Calculated properties

- orthorhombic TaTiO4 (space group Pmmm): DFT-r2SCAN (remark: another spin order may be lower) net magnetic moment 0.64 μB/formula unit